First-principles data

Within HSE, RaBa2Po3O9 [P-3m1, #164] is found to have a cell volume (15 atoms) of 258.2 Å³.
Within PET-OMat-S (machine-learned potential), NaN3 [R-3m] is found to have a cell volume (hexagonal axes) of 182.5 Å³, a number of formula units Z of 3 and a volume per atom of 15.21 Å³.
Within GGA-PBEsol, Ga3AlBAs5 [R3m] is found to have a cell volume (hexagonal axes, 30 atoms) of 626.5 Å³ and a volume per atom of 20.88 Å³.
Within r²SCAN, In2AlBSb4 [P-42m] is found to have a cell volume (Z = 1) of 231.3 Å³.